Calculations on Pb$_{4}$CdSTe$_{4}$ (No. 166) ([1$\bar{1}$00] axis strained uniaxially by +3%) with r2SCAN+rVV10 yield a calculated band gap of 0.7 eV.